Calculated properties

At the DFT-PBEsol level, AuSnBi intermetallic (Cm) shows a conventional cell volume (Z = 2) of 159.1 Å³.

At the DFT-PBEsol level, Fe (I4/mmm) shows a volume of the conventional unit cell of 20.65 Å³ and a number of atoms in the cell of 2.

At the PET-OMAD-S+D3(BJ) (machine-learned potential) level, orthorhombic BaCl2 (Pnma) shows a cell volume V of 326.8 Å³ and a number of formula units Z of 4.

According to DFT-r2SCAN, Ir2CuBe3 intermetallic (P-3m1) has a unit-cell volume (6 atoms) of 62.16 Å³ and a volume per atom of 10.36 Å³.

According to DFT-r2SCAN, Sc2YAl2N5 (R3m) has a unit cell volume (hexagonal axes) of 322.9 Å³ and a number of atoms in the cell of 30.

According to PET-OMat-S (machine-learned potential), TiTaCo2 (P4/mmm) has a unit cell volume of 54.16 Å³ and a number of formula units Z of 1.

According to DFT-PBE, Ta2VRu3 (C2/m) has a cell volume V (Z = 4) of 367.7 Å³.

According to rev-vdW-DF2, Hf2VSSe5 (P3m1) has a unit cell volume (Z = 1) of 204.1 Å³ and a volume per atom of 22.68 Å³.